DFT results

We ran r²SCAN on Cs2BaHgF6 (space group Fm-3m) and found that its cell volume per atom is 22 Å^3/atom.
When orthorhombic RhCoCdO4 (space group No. 62) is calculated with PBE+U, the unit cell dimension a is 9.081 Å, the unit cell dimension b is 2.993 Å and the c is 10.73 Å.
We ran r2SCAN + SOC on tetragonal IrNi9Fe2 (space group No. 123) and found that its magnetocrystalline anisotropy K is -3.96 MJ/m³, its magnetocrystalline anisotropy energy is -0.30 meV per magnetic atom and its spin magnetisation is 1.22 T.
When hexagonal InNiLa3S7 (space group No. 173) is calculated with r²SCAN, the n-type DOS effective mass is 8.6 m_e, the Nc at 300 K is 6.3e+20 cm^-3, the ΔE to next CB (same spin) is 0.00 eV, the hole effective mass mp* is 3.4 m_e, the hole DOS mass mdh is 10 m_e and the effective density of states at the valence band edge at 300 K is 7.9e+20 cm^-3.